| formula | symmetry | method | remark | result |
|---|---|---|---|---|
| orthorhombic Au2HgAs2 | Cmcm, orthorhombic | r2SCAN+rVV10 | - | volume of the unit cell (Z = 4) 483.0 Å³ |
| tetragonal tin(IV) sulfide (SnS2) | I-42d, tetragonal | PBEsol+D3(BJ) | - | volume of the unit cell 296.5 Å³; number of formula units Z 4 |
| tetragonal Pd5Cu2Au | I4/mmm, tetragonal | r2SCAN | - | volume of the unit cell (16 atoms) 231.2 Å³ |
| BaSrSi | F-43m | MS-PBEl | - | volume of the unit cell 490.5 Å³; number of atoms in the cell 12 |
| Sr2NiAl2Ga | P-6m2 | PBEsol | - | volume of the unit cell (6 atoms) 145.9 Å³ |
| cubic rubidium magnesium trifluoride | - | r2SCAN | - | volume of the unit cell (5 atoms) 66.90 Å³; volume per atom 13.38 Å³ |
| orthorhombic Mn2FeSi3 | Cmmm, orthorhombic | r2SCAN | - | volume of the unit cell (12 atoms) 162.2 Å³ |
| NaGaS2 | I-42d | PBEsol | - | volume of the unit cell 358.9 Å³; number of formula units Z 4 |
| hexagonal BaPtSe | P6_3/mmc, hexagonal | PET-OMAD-S (machine-learned potential) | - | volume of the unit cell (Z = 2) 149.3 Å³; volume per atom 24.88 Å³ |
| CsCl-type thallous bromide | Pm-3m, cubic | r2SCAN | - | volume of the unit cell 63.80 Å³; number of formula units Z 1 |
| Ba3GeS5 | Pnma | revPBE | - | volume of the unit cell (36 atoms) 1062 Å³ |
| cubic Ru3O4 | Fd-3m, cubic | CHGNet 0.3.0 (machine-learned potential) | - | volume of the unit cell (56 atoms) 632.6 Å³ |
| cubic Ag2O | Pn-3m | HSE06 | - | volume of the unit cell (6 atoms) 109.9 Å³; volume per atom 18.32 Å³ |
| cubic CsKCrF6 | F-43m, cubic | PBE | - | volume of the unit cell (36 atoms) 708.9 Å³ |
| orthorhombic Co3Cu3Al2 | Fmmm, orthorhombic | EAM (force field) | - | volume of the unit cell (32 atoms) 408.7 Å³ |
| Cu3AsS4 | P-43m | revTPSS | - | volume of the unit cell (8 atoms) 139.2 Å³ |
| NbSiC2 | P63mc | rVV10 | - | volume of the unit cell (8 atoms) 101.2 Å³; volume per atom 12.65 Å³ |
| TiAg | P4/nmm | PBEsol | - | volume of the unit cell 65.66 Å³; number of formula units Z 2 |
| orthorhombic LaFeCoAsN | Cmc2_1, orthorhombic | r2SCAN | doubtful | volume of the unit cell 300.9 Å³; number of atoms in the cell 20 |
| orthorhombic Pd5Zn2P | Pbam, orthorhombic | r2SCAN | - | volume of the unit cell (Z = 2) 228.2 Å³ |
| trigonal Hf5TiN6 | P-3m1, trigonal | r2SCAN | - | volume of the unit cell (12 atoms) 136.7 Å³ |
| FeNi3Si8 | Pm-3m | r2SCAN | - | volume of the unit cell 153.1 Å³; number of formula units Z 1 |
| tetragonal ordered Mg0.75Zn0.25O | P4/mmm, tetragonal | PET-OMat-S (machine-learned potential) | - | volume of the unit cell 78.34 Å³; number of atoms in the cell 8 |
| tetragonal Mn2CoNi | P4/mmm, tetragonal | LDA | - | volume of the unit cell 43.98 Å³; number of formula units Z 1 |
| triclinic ZnInGaTe2S2 | P1, triclinic | r2SCAN+D3(BJ) | - | volume of the unit cell 186.9 Å³; number of formula units Z 1 |
| orthorhombic Ti8ZnCd | Cmmm, orthorhombic | r2SCAN+SOC | - | volume of the unit cell 343.7 Å³; number of formula units Z 2; volume per atom 17.18 Å³ |
| trigonal PbSi5C6 | P31m, trigonal | r2SCAN | - | volume of the unit cell (Z = 1) 136.7 Å³ |
| Bi2CoFeO6 | R3 | HSE06 | - | volume of the unit cell (hexagonal axes) 351.0 Å³; number of formula units Z 3; volume per atom 11.70 Å³ |
| tetragonal K2SbO3F | I4mm, tetragonal | r2SCAN | - | volume of the unit cell (14 atoms) 210.0 Å³ |
| In2Ga4ScAlO12 | P1 | PBE | - | volume of the unit cell (Z = 1) 237.8 Å³; volume per atom 11.89 Å³ |
| γ-CuI | F-43m | PET-OMat-S (machine-learned potential) | - | volume of the unit cell 222.8 Å³; number of formula units Z 4 |
| orthorhombic Nb3GaN | Cmcm, orthorhombic | r2SCAN | - | volume of the unit cell 290.3 Å³; number of atoms in the cell 20 |